| Crystal | Symmetry | Case | Functional | Remark | Result | measured |
|---|---|---|---|---|---|---|
| Ho2Si4CN6 | P21/c | N on Si's site, site 4e at 0.5 0.52 0.25 | r²SCAN with HSE06 band edges | further charges may be stable; 4f levels left out | (0/1+) thermodynamic transition level above the valence band edge 2.25 eV; (0/1+) thermodynamic transition level below the conduction band edge 2.17 eV; (1−/0) thermodynamic transition level above the valence band edge 2.47 eV; (1−/0) thermodynamic transition level below the conduction band edge 1.95 eV | - |
| Ga$_{3}$Sb$_{3}$Sc$_{10}$ | P-62m | - | DFT (r2SCAN) | - | number of electrons outside the atoms per formula unit 0.07 | - |
| C$_{3}$Hf$_{2}$Nb(001) surface | I4/mmm | 13.6 Å slab | hybrid DFT (HSE06) | doubtful: it includes the strain energy of another functional's geometry | surface energy 1.8 J/m² | - |
| PtS$_{10}$Sn$_{4}$ | P-3m1 | - | HSE06+D3(BJ) | - | calculated largest gap near E$_{F}$ 1.577 eV; calculated gap between the highest occupied and lowest unoccupied levels 1.577 eV | - |
| MnInO3 | P-1 | - | r²SCAN+U | - | electron effective mass m$_{e}$* at 8° from c 2.1 m0; effective mass m$_{n}$* for electrons 16° away from the a axis 6.8 m0; conduction-band effective mass 18° off the ac-plane normal 14 m0 | - |
| Al$_{3}$Hf$_{2}$Pt(01-12) surface | R-3m | terminated by 2 Al over Hf | DFT (r2SCAN) | - | electron work function 4.5 eV | - |
| CdO(111) surface | Pm-3n | 3.6 Å slab | hybrid DFT (HSE06) | - | surface electron affinity (EA) 3.8 eV | - |
| In$_{7}$P$_{4}$Sb$_{3}$ | R3m | - | r²SCAN+D3(BJ)-ATM+SOC | - | calculated E$_{g}$ 0.0 eV | - |
| AlGa$_{3}$O$_{4}$P$_{4}$Zn$_{4}$ | P1 | - | DFT (r2SCAN) | - | ε$_{s}$ 12 | - |
| Cu$_{3}$LaS$_{3}$ | P-31m | - | hybrid DFT (HSE06) | - | calculated smallest direct band-gap energy E$_{g}$,dir 2.52 eV; calculated energy gap including spin-orbit interaction 2.24 eV; mass per unit volume 5.28 g/cm3; signed distance to the hull of all other phases (positive above) 22 meV atom⁻¹ | - |
| WRh$_{3}$ on top of gallium nitride (10-10) | - | - | DFT (r2SCAN) | - | interface energy per unit area 2.14 J/m² | - |
| Hf$_{2}$KTe$_{4}$ | C2/m | - | r²SCAN+rVV10 | - | DOS(E$_{F}$) 0.37 per eV per atom | - |
| Br$_{3}$ClKOV | P1 | (001) in-plane biaxial strain of +0.75% | DFT-PBEsol | doubtful | ε$_{s}$ 9 | - |
| CsPr5Ru9Ir3Si10Bi2 | Pmm2 | - | DFT (r2SCAN) | - | mass per unit volume 8.61 g/cm3; signed distance to the hull of all other phases (positive above) 61 meV atom⁻¹; N(E$_{F}$) 0.48 per eV per atom | - |
| Li$_{2}$S$_{3}$Sn | C2/c | - | r²SCAN+rVV10 | - | formation energy per atom -1.1 eV atom⁻¹ | - |
| B$_{2}$K$_{3}$LuO$_{6}$ | Pnnm | - | hybrid DFT (HSE06) | - | calculated E$_{g}$ 4.9 eV | - |
| K-jarosite (Fe$_{3}$H$_{6}$KO$_{14}$S$_{2}$) | - | - | r²SCAN+U | - | phonon free energy at 50 K 135 meV atom⁻¹; phonon free energy at 100 K 134 meV atom⁻¹; phonon free energy at 200 K 127 meV atom⁻¹; phonon free energy at 298 K 114 meV atom⁻¹; phonon free energy at 600 K 47 meV atom⁻¹; phonon free energy at 1000 K -90 meV atom⁻¹ | - |
| CrGa$_{2}$Ti$_{5}$ | P-4m2 | - | DFT (r2SCAN) | metallic, and in good metals electrons carry most of the heat | B/G ratio 1.75; longitudinal wave velocity 5.99 km/s; transverse acoustic velocity 3.41 km/s; mean sound speed 3.79 km/s; T$_{D}$ 449 K; minimum phonon thermal conductivity 1.1 W/(m·K) | - |
| GaO$_{3}$V | R3c | - | PBEsol+DMFT | - | largest long-lived d-shell local moment in the paramagnetic state 1.954 μB; largest unscreened (instantaneous) d-shell local moment 2.141 μB | - |
| As$_{2}$O$_{4}$Zn | P2$_{1}$/c | - | r²SCAN+rVV10 | - | elastic shear modulus 22.0 GPa; elastic modulus 55.7 GPa; Poisson's coefficient ν 0.27; mass per unit volume 4.70 g/cm3; inverse volume compressibility 39.2 GPa; universal elastic anisotropy (A$_{U}$) 0.70 | density = 4.62 g/cm³ (leiteite, single crystal) |
| AsHgK | P6$_{3}$/mmc | - | r²SCAN+rVV10 | - | mean Bader effective charge Q$_{B}$ of K 0.79 e; mean Bader effective charge Q$_{B}$ of Hg -0.11 e; mean Bader effective charge Q$_{B}$ of As -0.67 e | - |
| AsIrLa$_{4}$S$_{2}$ | P2/m | - | r²SCAN+rVV10 | - | ratio of absorption cross-section to particle volume for a small sphere suspended in water at wavelengths of 400 to 700 nm 8.9 μm²/μm³; ratio of absorption cross-section to particle volume for a small sphere suspended in water at wavelengths of 700 to 1350 nm 8.7 μm²/μm³ | - |
| PdSiZr | Pnma | substitutional indium on the palladium site (In$_\text{Pd}$), 1 out of 8 | rev-vdW-DF2 | doubtful: it includes the strain energy of another functional's geometry | substitutional energy 2.5 eV | - |
| Ag3Sc3ZrS8 | R-3m | holes | r²SCAN with spin–orbit coupling | - | maximum PF/τ at 300 K 29 ×10¹⁰ W/(m K² s); maximum PF/τ at 600 K 55 ×10¹⁰ W/(m K² s); maximum PF/τ at 900 K 75 ×10¹⁰ W/(m K² s) | - |
| Ga$_{3}$Ni$_{4}$Y$_{2}$Zn | P-4m2 | - | DFT (r2SCAN) | - | Y-4d N(E$_{F}$) per eV per Y atom 0.79; Ni-3d N(E$_{F}$) per eV per Ni atom 0.54; Zn-3d N(E$_{F}$) per eV per Zn atom 0.017; Ga-4s N(E$_{F}$) per eV per Ga atom 0.056; Ga-4p N(E$_{F}$) per eV per Ga atom 0.52 | - |
| half-Heusler BiNiY | - | - | DFT (r2SCAN) | - | incompressibility 88 GPa | - |
| AuC$_{2}$Y$_{3}$ | P6$_{3}$/mmc | - | DFT (r2SCAN) | - | mean Bader effective charge Q$_{B}$ of Y 1.79 e; mean Bader effective charge Q$_{B}$ of Au -0.95 e; mean Bader effective charge Q$_{B}$ of C -2.20 e | - |
| A7 P | R-3m | - | isotropic Eliashberg theory in r²SCAN | - | T$_{c}$ (isotropic Migdal–Eliashberg) 1.0 K | - |
| BaP$_{4}$Te$_{2}$ | Pnma | at a temperature of 600 K | r²SCAN+rVV10 | - | median group velocity of heat-carrying phonons along the direction of lowest thermal conductivity 1.3 km/s; median lifetime of phonons carrying heat along the worst-conducting direction 6.2 ps | - |
| H$_{6}$Mg$_{2}$Ru(111) surface | Fm-3m | 15.2 Å slab | hybrid DFT (HSE06) | - | calculated E$_{g}$ 4.5 eV | - |
| InAl3(BO3)4 | R32 | - | DFT (r2SCAN) | - | elastic shear modulus 110 GPa; elastic modulus 281 GPa; Poisson's coefficient ν 0.28; mass per unit volume 4.07 g/cm3; inverse volume compressibility 200 GPa; universal elastic anisotropy (A$_{U}$) 0.81 | - |
| Pt$_{4}$RhTi | C2/m | - | DFT (r2SCAN) | - | stiffness matrix element C$_{44}$ 101 GPa; stiffness matrix element C$_{55}$ 98.8 GPa; stiffness matrix element C$_{66}$ 107 GPa; stiffness matrix element C$_{15}$ 29.2 GPa; stiffness matrix element C$_{25}$ -32.8 GPa; stiffness matrix element C$_{35}$ 2.3 GPa | - |